First-principles data

Task: estimate the r2SCAN+rVV10 and r2SCAN result for tetragonal BiSr4NTe [I4mm, #107].
Answer: mean LO phonon frequency ωLO 26 meV

Q: What does r2SCAN meta-GGA give for trigonal Zn2Sr2O2TeS [P3m1, #156]?
A: The mean LO phonon frequency ωLO is 38 meV.

Q: What does r2SCAN+rVV10 and r2SCAN give for SrAsS3 [P21/c]?
A: The mean LO phonon frequency ωLO is 26 meV.

Task: estimate the r2SCAN meta-GGA result for pseudocubic Si3P4 [P-43m].
Answer: mean LO phonon frequency ωLO 52 meV

Q: What does r2SCAN meta-GGA give for triclinic GaPSeS3 [P1, #1]?
A: The mean LO phonon frequency ωLO is 35 meV.

Task: estimate the r2SCAN meta-GGA result for orthorhombic AgLaO3 [Pbcm, #57].
Answer: mean LO phonon frequency ωLO 46 meV